Calculated properties

According to r²SCAN, Ag3SbBr2F6 [C2/m] has a r2SCAN E_g w/o SOC of 1.84 eV.
According to r²SCAN, Rb2HfI4Br2 [I4/mmm] has a r2SCAN E_g w/o SOC of 2.46 eV.